First-principles data

Within r²SCAN, Zn2TiF8 (C2/m, #12) is found to have an average Bader volume of Zn of 8.8 Å3, an average Bader volume of Ti of 6.5 Å3 and an average Bader volume of F of 13.2 Å3. Within r²SCAN+rVV10, Hf2TiS6 (C2/m) is found to have a specific heat capacity at constant volume cV (T = 298 K) of 0.338 J g⁻¹ K⁻¹.